First-principles data

r2SCAN+rVV10, against HSE06's band edges gives V$_{Rb}$ in O$_{3}$Rb$_{4}$Sn [Pbca] a defect's acceptor level, above the valence-band top of 0.80 eV and a defect's deepest level, from the nearer band edge of 0.80 eV.